Rb2CN2 (space group C2/m); DFT (r2SCAN); ρ 3.39 g/cc; energy above the lowest-energy combination of other phases -286 meV per atom; atomisation energy per atom 4.30 eV per atom